Calculated properties

With r²SCAN, we obtain for Li4GdBiO6 (C2) a magnetization of 0.60 T. With r2SCAN+rVV10, we obtain for orthorhombic NaPaPuS<sub>4</sub> (No. 74) a magnetization of 0.36 T. With r2SCAN+U, we obtain for NaIn2PuBr6 (R3) a magnetization of 0.16 T. With r²SCAN, we obtain for Ni3AuN (Pm-3m) a magnetization of 0.18 T and a spin polarization of the density of states at the Fermi level of -43 %. Calculations on rhombohedral Sc<sub>2</sub>FeAl<sub>3</sub> (No. 166) with r²SCAN yield a magnetization of 0.33 T and a spin polarization of the density of states at the Fermi level of 15 %. With r2SCAN+U+rVV10, we obtain for LiMnBr4 (P2/m) a magnetization of 0.31 T and a spin polarization of the density of states at the Fermi level of 100 %. Calculations on triclinic Na<sub>4</sub>Cu(P<sub>3</sub>O<sub>9</sub>)<sub>2</sub>·4H<sub>2</sub>O (No. 2) with r²SCAN yield a magnetization of 0.026 T. Calculations on monoclinic CsRb<sub>2</sub>EuF<sub>6</sub> (No. 12) with r²SCAN yield a magnetization of 0.30 T.